Computed values

triclinic Mn7Ti(PO4)12 (P1, no. 1); r2SCAN+U; V/N: 11.5 Å^3/atom
cubic Ca2NiPd (Fm-3m, no. 225); TPSS; V/N: 20.6 Å^3/atom
orthorhombic ordered InAs0.8Sb0.2 (100) (Imm2, no. 44), 4.4 Å slab; r2SCAN; CBM depth below vacuum: 3.53 eV
tetragonal CaPd4Bi2 (P42/mnm, no. 136); r2SCAN; ħω_p (intraband, unscreened): 3.32 eV; lowest bare plasma energy over all polarisations: 2.69 eV; lowest plasmon energy ħω_pl: 11.50 eV; localized surface plasmon resonance quality factor −ε_1/ε_2 at 633 nm: 0.53; solar absorptivity of the opaque material: 38 %; visible light transmittance of a 10 nm film: 32 %
calcium metasilicate-walstromite; r2SCAN; bulk modulus: 83 GPa; vs experiment: CaSiO3 (perovskite, Pm-3m): bulk modulus 246 GPa (298 K, extrapolated to zero pressure (unquenchable phase), K0' fixed at 4, XRD compression)
orthorhombic MnSnO4 (Cmmm, no. 65); HSE06; E_f: -1.60 eV atom⁻¹
tetragonal ZrIr2Si2 (I4/mmm, no. 139); LDA; near-Fermi-level density of states (DOS, window half-width ≈ 0.2 eV): 0.343 states/eV per atom
orthorhombic dicobalt silicide (Pnma, no. 62), double counting: fixed, kelvin: 600; r2SCAN+DMFT at 600 K with a fixed double counting; magnetic-ion share of the DMFT DOS at the gap edge where that share is smaller (0 if gapless or if a wide band sets the gap): 0.00 %
triclinic GaSiO2(BO3) (P1, no. 1); r2SCAN; calculated density: 3.69 g/cm^3; energy above the convex hull of competing phases: 74 meV atom⁻¹; cohesive energy per atom: 6.01 eV atom⁻¹
CsZr6C4Bi3 (R-3m); r2SCAN; calculated density: 7.20 g/cm^3; energy above the convex hull of competing phases: -45 meV atom⁻¹; cohesive energy per atom: 6.01 eV atom⁻¹; electronic density of states at the Fermi level N(E_F): 0.15 per eV per atom
Ag2AuSbTe4 (P2/m); r2SCAN+rVV10; Im ε_inter at ħω = 0.5 eV: 42; Im ε_inter at ħω = 0.75 eV: 41; Im ε_inter at ħω = 1 eV: 42; Im ε_inter at ħω = 1.25 eV: 35; Im ε_inter at ħω = 1.5 eV: 27; Im ε_inter at ħω = 2 eV: 27
orthorhombic SrZn6 (Pnma, no. 62); r2SCAN; mean Bader charge on strontium atoms: 1.29 e; mean Bader charge on zinc atoms: -0.22 e
tetragonal TcRuSi (I4mm, no. 107), spin-orbit: if heavy; r2SCAN with the coupling to phonons; Sommerfeld coefficient γ (r2SCAN, SOC-corrected where applicable): 7.79 mJ/(mol K²)
monoclinic CsVF4 (010) (P2/c, no. 13), terminated by Cs over Cs and 4 F; r2SCAN+U; Cs surface-atom displacement along the outward normal, referenced to the slab center: -0.43 Å
tetragonal Sc2InAlC (P4/mmm, no. 123); r2SCAN; Sc-site V_zz: -7.90 ×10²¹ V/m²; EFG asymmetry (Sc): 0.16; magnitude of C_Q(Sc): 42.0 MHz; highest-frequency Sc NQR line: 8.98 MHz; In-site V_zz: -4.33 ×10²¹ V/m²; EFG asymmetry (In): 0.00
tetragonal CuBe2GaSe4 (I-42m, no. 121); r2SCAN; sum of the elastic compliance constants s11 and s12 at 0 K: 9.08 1/TPa; s13(0 K): -4.41 1/TPa; s33(0 K): 13.1 1/TPa
trigonal SrSnTeO6 (P312, no. 149), Sn antisite on the Te site (SnTe), in the growth limit that most favours this defect; r2SCAN with HSE06 band edges (remark: further charges may be stable); defect formation enthalpy with the Fermi energy at midgap: 3.27 eV
orthorhombic Ni3Pd3Sn2 (Pmmm, no. 47); r2SCAN; bulk modulus: 174 GPa
trigonal ordered ZnSe0.5Te0.5 (P3m1, no. 156), neutral Zn-site vacancy (VZn) (site 4 of 8), 48-atom simulation cell; r2SCAN+D3(BJ)-ATM (remark: doubtful: the moment doesn't fit the electron count, so bands are partly filled on this k-mesh); net μ_spin per cell: 1.066 μ_B; maximum local spin moment: 0.128 μ_B
PbSb2O6-type CaSb2O6 (P-31m), Li on Ca's site; r2SCAN with HSE06 band edges; trap level E_t − E_v (1-/0): 1.38 eV; trap depth E_c − E_t (1-/0): 3.41 eV
cubic RbEuIrH6 (F-43m, no. 216), Ir-193 Moessbauer spectrometry; r2SCAN; iridium isomer shift referenced to metallic iridium: 0.36 mm/s; electric quadrupole splitting at the iridium nucleus: 0.00 mm/s
cubic ScTaRuRh (F-43m, no. 216); r2SCAN; E_f: -0.65 eV atom⁻¹
CuScSb2S5 (Cmc21), S vacancy, site 4a at 0 0.15 0.43; r2SCAN+rVV10 with HSE06 band edges (remark: further charges may be stable); E_ZPL (hole capture, initial charge +1): 0.90 eV; relaxation energy for hole capture in charge state +1: 0.62 eV; ⟨ħω⟩ (h⁺ capture, initial q = +1): 18 meV; lower bound on the Huang–Rhys factor S for hole capture in charge state +1: 34.2; classical hole capture barrier (q = +1): 0.03 eV
tetragonal MgAl2Se4 (I-42m, no. 121), temperature: 600 K; r2SCAN+rVV10; phonon frequency below which 50% of the heat is carried for a grain size of 100 nm: 64 cm⁻¹; phonon frequency below which 90% of the heat is carried for a grain size of 100 nm: 118 cm⁻¹